Q: What does DFT-PBEsol give for monoclinic Na6CdGe2 in C2/m, No. 12?
A: The cell volume (Z = 2) is 467.4 Å³ and the volume per atom is 25.97 Å³.